Crystal & Space group & Method & Strongest infrared line [cm-1] & Strongest infrared line's intensity [km/mol] & Total infrared intensity [km/mol] & Highest polar longitudinal frequency [cm-1] \\
\hline
monoclinic Rb₂CdP₂O₇ & P2₁/c & DFT-r2SCAN & 1087 & 1602 & 5948 & 1212 \\